Simulation summary

PET-OMat-S (machine-learned potential) predicts that GaAlAsSb [R3m] has a unit cell volume (hexagonal axes) of 324.7 Å³ and a number of formula units Z of 3.

HSE06+D3(BJ) predicts that NbSe2 [P63/mmc] has a conventional cell volume of 237.6 Å³ and a number of atoms in the cell of 12.

r2SCAN+U gives Ni7O8 [Fm-3m] a unit cell volume (60 atoms) of 571.2 Å³ and a volume per atom of 9.520 Å³.

PET-OMAD-S (machine-learned potential) gives Li2SbNbO6 [R-3] a cell volume (hexagonal axes, Z = 3) of 316.2 Å³.

r²SCAN gives BiVO2(SeO3)2 [P21/c] a unit cell volume of 1332 Å³, a number of formula units Z of 8 and a volume per atom of 13.87 Å³.

rev-vdW-DF2 gives WPt3S8 [C2/m] a cell volume of 449.0 Å³ and a number of formula units Z of 2.

PBEsol gives Co [Fm-3m] a unit cell volume (4 atoms) of 41.36 Å³ and a volume per atom of 10.34 Å³.

PBEsol gives In2GaTe2Se [Immm] a cell volume V of 314.9 Å³ and a number of atoms in the cell of 12.

r2SCAN+U predicts that Cr8Mo7SbF48 [R-3] has a unit cell volume (hexagonal axes, Z = 3) of 2502 Å³.

PBE predicts that Cs2CdF4 [I4/mmm] has a unit-cell volume (Z = 2) of 312.7 Å³ and a volume per atom of 22.33 Å³.

LDA predicts that Cd5Al3 [F222] has a unit cell volume (32 atoms) of 600.1 Å³.

r2SCAN+U predicts that SrBiMn2O6 [Cm] has a unit cell volume of 234.4 Å³, a number of atoms in the cell of 20 and a volume per atom of 11.72 Å³.

WC gives SiGe3 [P-4m2] a unit cell volume of 88.70 Å³ and a number of formula units Z of 1.

PBEsol gives half-Heusler ErNiSb a volume of the unit cell (12 atoms) of 245.0 Å³ and a volume per atom of 20.42 Å³.

r²SCAN predicts that CsTaO3 [R3m] has a cell volume V (hexagonal axes, 15 atoms) of 221.4 Å³.

r²SCAN predicts that Au6Zn8In [R-3] has a cell volume V (hexagonal axes) of 800.5 Å³ and a number of formula units Z of 3.

r2SCAN+D3(BJ)-ATM+SOC gives GaSeCl [P21/m] a volume of the conventional unit cell of 158.0 Å³, a number of formula units Z of 2 and a volume per atom of 26.34 Å³.

r²SCAN predicts that SiGe [P3m1] has a cell volume V of 128.3 Å³ and a number of formula units Z of 3.

r²SCAN gives Sc7Ni3P3S5 [R3m] a volume of the unit cell (hexagonal axes) of 913.7 Å³ and a number of formula units Z of 3.

HSE06 gives MnFePtNi5 [Amm2] a cell volume of 193.4 Å³ and a number of formula units Z of 2.

SCAN predicts that Cu3N [Pm-3m] has a unit cell volume of 53.76 Å³ and a number of atoms in the cell of 4.

r²SCAN gives Ba2ScCrN4 [P-1] a unit-cell volume of 1087 Å³, a number of formula units Z of 8 and a volume per atom of 16.99 Å³.

r2SCAN+rVV10 predicts that GeIBr2 [C2/m] has a conventional cell volume (Z = 4) of 598.8 Å³.

r²SCAN predicts that Dy4MgSb5 [I4/m] has a cell volume of 585.4 Å³ and a number of atoms in the cell of 20.